First-principles data

r²SCAN+rVV10 gives CaCd2P2(10-11) with a TiAlN2(001) [rock salt (100)] overlayer a shortest distance across of 2.55 Å and an interface dipole of -1.22 eV.